1. Ba2ScGaO5 (No. 74): hybrid DFT (HSE06) calculated lowest direct bandgap 4.42 eV, calculated energy gap including spin-orbit interaction 4.42 eV
2. Ba2CaWN4 (No. 70): DFT (r2SCAN) minimum tungsten–nitrogen bond distance d_min 1.87 Å, minimum calcium–nitrogen bond distance d_min 2.42 Å, minimum barium–nitrogen bond distance d_min 2.67 Å
3. TaAuGa2 (No. 123): DFT (r2SCAN) Debye temperature Θ_D from the average sound velocity 247.9 K
4. HfTe (No. 187), (11-20) surface plane, 7.4 Å thick film: WC+SOC surface electron affinity 3.71 eV